{"formula": "orthorhombic TaWTe4", "sg": "Pmn2_1, no. 31", "xc": "r2SCAN, for the best-conducting or the mean polarisation", "energy of the lowest-lying plasmon mode for the most conducting or the mean polarization [eV]": 19.36}
{"formula": "Mg2PdIn2", "sg": "P4mm", "case": "wavelength: 633, thickness: 10", "xc": "r2SCAN, for the best-conducting or the mean polarisation", "energy of the lowest-lying plasmon mode for the most conducting or the mean polarization [eV]": 11.66}
{"formula": "orthorhombic LiCaTl", "sg": "Pnma, no. 62", "xc": "r2SCAN, for the best-conducting or the mean polarisation", "energy of the lowest-lying plasmon mode for the most conducting or the mean polarization [eV]": 10.08}
{"formula": "LuRuSi", "sg": "Pnma", "xc": "r2SCAN, for the best-conducting or the mean polarisation", "energy of the lowest-lying plasmon mode for the most conducting or the mean polarization [eV]": 18.73}
{"formula": "cubic Li2MgSb", "sg": "F-43m, no. 216", "xc": "r2SCAN, for the best-conducting or the mean polarisation", "energy of the lowest-lying plasmon mode for the most conducting or the mean polarization [eV]": 2.19}
{"formula": "tetragonal BaIn3Ge", "sg": "I4mm, no. 107", "xc": "r2SCAN, for the best-conducting or the mean polarisation", "energy of the lowest-lying plasmon mode for the most conducting or the mean polarization [eV]": 10.97}
{"formula": "orthorhombic BaPb2AuO6", "sg": "Cmmm, no. 65", "case": "wavelength: 633, thickness: 200", "xc": "PBEsol, for the best-conducting or the mean polarisation", "energy of the lowest-lying plasmon mode for the most conducting or the mean polarization [eV]": 1.15, "photon energy for an interband contribution of 1 to the imaginary permittivity (light polarized along the best-conducting direction or polarization-averaged) [eV]": 0.33}
{"formula": "tetragonal LuCoC", "sg": "P4_2/mmc, no. 131", "xc": "r2SCAN, for the best-conducting or the mean polarisation", "energy of the lowest-lying plasmon mode for the most conducting or the mean polarization [eV]": 17.53}
{"formula": "PtInGa", "sg": "P4/nmm", "xc": "r2SCAN, for the best-conducting or the mean polarisation", "energy of the lowest-lying plasmon mode for the most conducting or the mean polarization [eV]": 13.87}